First-principles data

Q: What does DFT (r2SCAN) give for Ag<sub>4</sub>InSr (space group F-43m)?
A: The E above hull is 25 meV per atom, the energy of cohesion is 2.83 eV/atom, the density of states at the Fermi level is 0.42 per eV per atom, the Sommerfeld constant without mass enhancement is 5.94 mJ/(mol K²) and the density is 8.19 g/cm^3.

Task: estimate the DFT (r2SCAN) result for As<sub>3</sub>Cu<sub>2</sub>OU<sub>2</sub> (space group P4/nmm).
Answer: E above hull 0.0 meV per atom, energy of cohesion 5.01 eV/atom, density of states at the Fermi level 0.48 per eV per atom, Sommerfeld constant without mass enhancement 8.96 mJ/(mol K²), density 10.02 g/cm^3 and formation enthalpy with spin-orbit coupling -1.239 eV/atom